Computed values

coloradoite (HgTe), +2.4% biaxial strain in (001), no Poisson relaxation by PET-MAD-S 1.6+D3(BJ) (machine-learned potential) -> lowest optical phonon frequency at Γ (imaginary shown as negative) 91.44 cm^-1
AlMgGa4Ni6 in I4/mmm, #139 by r2SCAN -> lowest optical phonon frequency at Γ (imaginary shown as negative) 79.89 cm^-1
LuTiNO2 in I212121 by r2SCAN -> lowest optical phonon frequency at Γ (imaginary shown as negative) -32.27 cm^-1, direction-averaged optical dielectric constant 7.131, directionally averaged long-wavelength refractive index 2.671
SnHfSc in P4/nmm, #129 by HSE06 -> lowest optical phonon frequency at Γ (imaginary shown as negative) 90.79 cm^-1